First-principles data

## orthorhombic PtNiW2 (space group Pmmm, no. 47)
PBEsol results
cell volume (Z = 1): 56.49 Å³
volume per atom: 14.12 Å³